r2SCAN gives monoclinic KN$_{3}$O$_{11}$Pu (space group C2/c) a theoretical bandgap energy of 1.6 eV.

HSEsol gives triclinic Cd$_{8}$Mg$_{8}$OSe$_{7}$Te$_{8}$ (space group P1) a theoretical bandgap energy of 1.3 eV.

r2SCAN+rVV10 predicts that triclinic CuF$_{2}$Se$_{6}$ (space group P-1) has a theoretical bandgap energy of 0.6 eV.

OFR2 gives ScAgGa2 (space group P4/mmm) a theoretical bandgap energy of 0.0 eV.

G0W0 with spin-orbit coupling predicts that orthorhombic LiSbSr (space group Pnma) has a theoretical bandgap energy of 1.5 eV.

HSE06 gives orthorhombic CsKS$_{3}$ (space group Cmc2$_{1}$) a theoretical bandgap energy of 2.5 eV.

HSE06 gives orthorhombic In$_{2}$NiYb (space group Cmcm) (-3% uniaxial strain along [010], other dimensions held) a theoretical bandgap energy of 0.0 eV.

HSE06 gives monoclinic Cs$_{3}$Pm$_{2}$Se$_{6}$Tb (space group C2/m) (remark: 4f levels left out) a theoretical bandgap energy of 2.6 eV.

optB88-vdW predicts that Rb2AgRhH6 (space group P-3m1) (-1.5% biaxial strain in the (0001) plane) has a theoretical bandgap energy of 2.6 eV.

r2SCAN+rVV10 gives tetragonal Cs$_{2}$Te$_{26}$Zn$_{25}$ (space group P-4m2) a theoretical bandgap energy of 1.2 eV.

HISS gives cubic C$_{3}$Lu$_{4}$ (space group I-43d) a theoretical bandgap energy of 1.5 eV.

r2SCAN gives tetragonal ordered Hf$_{2.5}$Zr$_{0.5}$Ru$_{2}$ (space group P4/mmm) a theoretical bandgap energy of 0.0 eV.

r2SCAN predicts that tetragonal ZnPtPd4I (space group P4/mmm, No. 123) has a theoretical bandgap energy of 0.0 eV.

HISS predicts that tetragonal CuHg$_{2}$InSe$_{4}$ (space group I-4) (+1% biaxial strain in the (001) plane, other dimensions held) has a theoretical bandgap energy of 0.7 eV.

HSE06 predicts that hexagonal PPt$_{2}$Te$_{2}$ (space group P6$_{3}$/mmc) has a theoretical bandgap energy of 0.0 eV.

r2SCAN+rVV10 gives triclinic C$_{10}$H$_{8}$Br$_{2}$N$_{2}$Zn (space group P-1) a theoretical bandgap energy of 2.8 eV.